Calculated properties

| Crystal | Symmetry | Functional | Saturation magnetization [T] | Spin polarization at E_F [%] |
|---|---|---|---|---|
| Cl8Mn3Na | C2/m | r²SCAN+U+rVV10 | 0.59 | 100 |